Hf2NbIn (Cmcm), (001) surface | DFT-r2SCAN | workfunction 4.28 eV